Simulation summary

KCo2S2 (space group I4/mmm) by DFT-HSE06 → density of states within about 0.2 eV of the Fermi level 0.136 states/eV per atom, spin polarisation near the Fermi level -100 %, largest spin moment on one atom 2.340 μB
MgZrIrCo (space group F-43m), +3% biaxial strain in the (110) plane by HSE12 → density of states within about 0.2 eV of the Fermi level 0.073 states/eV per atom, energy relative to the unstrained cell 28.88 meV/atom, mean in-plane stress, positive in tension 9.471 GPa
V5RuGe2 (space group P-4m2), -2.4% uniaxial strain along [100] by v2-sregTM → density of states within about 0.2 eV of the Fermi level 0.545 states/eV per atom
molybdenum monophosphide (MoP) (space group P63/mmc), +2% biaxial strain parallel to (0001) by DFT-r2SCAN → density of states within about 0.2 eV of the Fermi level 0.408 states/eV per atom, mean Fermi velocity 6.009 10⁵ m/s, energy relative to the unstrained cell 12.29 meV/atom, mean in-plane stress, positive in tension 6.851 GPa